Simulation summary

According to r2SCAN meta-GGA, Na2HoMoO4(PO4) (Ibca) has an average electron effective mass of 4.60 m₀. At the r2SCAN+rVV10 level, Cs3K3CdCl8 (R-3m) shows an average electron effective mass of 0.55 m₀. At the r2SCAN meta-GGA level, ZnTi(BO3)2 (P2_1/c) shows an average electron effective mass of 9.30 m₀. At the DFT-LDA level, Cl (Pbca) (at 2 GPa) shows an average electron effective mass of 0.83 m₀. According to r2SCAN+rVV10, HgGaAlSe4 (I-4) has an average electron effective mass of 0.19 m₀. At the r2SCAN+U+rVV10 level, TlMnSnBr5 (C2/c) shows an average electron effective mass of 1.10 m₀. According to r2SCAN+rVV10, GeI2 (P6_3mc) has an average electron effective mass of 0.35 m₀. According to r2SCAN+D3(BJ), PAt3 (R-3) (remark: doubtful) has an average electron effective mass of 0.49 m₀. According to HSEsol, In2O3 (Cmc2_1) ((001)-plane biaxial strain: +1.5%) has an average electron effective mass of 0.29 m₀. Measurements on unstrained In2O3 (Ia-3) find an electron mass of 0.3 m_e (crystalline). According to DFT (PBEsol), Ba3OS2 (P-3m1) (P3m1-ordered, unlike-pair fraction 17%) has an average electron effective mass of 0.44 m₀. At the HSE06 hybrid DFT level, high quartz (SiO2) shows an average electron effective mass of 0.52 m₀. As measured, SiO2 (amorphous) has an electron mass of 0.5 m_e (film, tunnelling effective mass, thermally grown thin oxide, Fowler-Nordheim tunnelling). At the AK13 level, AlB2PAs2 (Imm2) shows an average electron effective mass of 0.42 m₀. At the SCAN+rVV10 level, Al5As3Se3 (Pmm2) (remark: doubtful) shows an average electron effective mass of 0.34 m₀. According to r2SCAN+rVV10, RbFeSeS (Immm) has an average electron effective mass of 6.50 m₀. According to r2SCAN meta-GGA, ZnHgSn2O6 (R3) has an average electron effective mass of 0.17 m₀. At the r2SCAN+D3(BJ) level, ordered In0.875Ga0.125Se0.5S0.5 (P3m1) (under 1 GPa pressure) shows an average electron effective mass of 0.17 m₀. At the r2SCAN meta-GGA level, Cs2AgBr7 (I4/mmm) (at the lattice parameters of Rb2AgBr7) shows an average electron effective mass of 0.22 m₀. According to LDA (VWN), Sr2Y2O5 (P4/mmm) has an average electron effective mass of 0.37 m₀. At the r2SCAN meta-GGA level, KCuTiSe3 (P2_1/m) shows an average electron effective mass of 1.20 m₀. At the r2SCAN+rVV10 level, La2GeBrCl (P3m1) shows an average electron effective mass of 0.42 m₀. At the r2SCAN+rVV10 level, Pb3In2Cl8 (C2/m) shows an average electron effective mass of 0.56 m₀. According to r2SCAN+rVV10, Na2Sr3PaS6 (C2/m) has an average electron effective mass of 0.99 m₀. According to r2SCAN meta-GGA, BaSb2O6 (P-31m) has an average electron effective mass of 0.45 m₀. At the r2SCAN+rVV10 level, GdInTe2 (R-3m) shows an average electron effective mass of 0.66 m₀. At the r2SCAN meta-GGA level, Ag2InF5 (Cmcm) shows an average electron effective mass of 0.53 m₀. According to r2SCAN meta-GGA, TiTcFeSb (F-43m) has an average electron effective mass of 1.30 m₀. At the r2SCAN meta-GGA level, CsTlInNbTe4 (I222) (remark: doubtful) shows an average electron effective mass of 0.95 m₀. At the r2SCAN meta-GGA level, K2BeO2 (P2_1/c) shows an average electron effective mass of 0.48 m₀. According to r2SCAN meta-GGA, MnCoAl4O8 (F-43m) (remark: not the ground state) has an average electron effective mass of 4.68 m₀. According to GLLB-SC, Mg4SSe3 (Amm2) (+1.2% biaxial strain in the (001) plane) has an average electron effective mass of 0.26 m₀. At the GLLB-SC level, CaSn2Te3 (Immm) shows an average electron effective mass of 0.14 m₀. At the r2SCAN meta-GGA level, KBeInF6 (P2_1/m) shows an average electron effective mass of 0.75 m₀.